Computed values

compound, symmetry, theory, absorption of a small sphere in water (400 to 700 nm) [μm²/μm³], absorption of a small sphere in water (700 to 1350 nm) [μm²/μm³]
Sc3Ni7Al2, R-3m, DFT-r2SCAN, 19, 3.9
Zr3PdPt2Ga2Al, Amm2, DFT-r2SCAN, 12, 3.9
Mg2Ir2Al3, C2/m, DFT-r2SCAN, 19, 6.6
Y3Mg4Pt4, Immm, DFT-r2SCAN, 24, 4.6
Sc4NSe2S, P2/m, DFT-r2SCAN, 22, 10
Sr2Ir12Si7, P-6, DFT-r2SCAN, 13, 4.0
Sc2NiSi3, Fmmm, DFT-r2SCAN, 13, 5.4
Y5Rh4Pd, P4/mmm, DFT-r2SCAN, 25, 6.1
LaScGe3, P63/mmc, DFT-r2SCAN, 13, 4.9
LaCu4Zn8, I4/mmm, DFT-r2SCAN, 16, 4.1
Ni3Pd5, P4/mmm, DFT-r2SCAN, 16, 3.3
VCo3Ni4, I4/mmm, DFT-r2SCAN, 8.3, 2.3
Sc2Pt9Bi, P4/mmm, DFT-r2SCAN, 8.2, 3.3
Sc4NiB14, P4/mnc, DFT-r2SCAN, 17, 7.3
Zr9Cu2P4, P4/mbm, DFT-r2SCAN, 15, 6.0
Rh5Zn4Si, P4/mmm, DFT-r2SCAN, 18, 6.9
Sc2CoPd, P4/mmm, DFT-r2SCAN, 19, 6.7
La2PtCu2, C2/m, DFT-r2SCAN, 21, 5.5
AuGa, Pnma, DFT-r2SCAN, 9.2, 2.9
Ti5VC5, C2/m, DFT-r2SCAN, 13, 5.2
Ti2MoRu, P4/mmm, DFT-r2SCAN, 10, 5.1
Ni2InAl, P4/mmm, DFT-r2SCAN, 18, 10
RhBiSb, P21/c, DFT-r2SCAN, 7.9, 3.1
Y6In2BO, Fm-3m, DFT-r2SCAN, 16, 4.4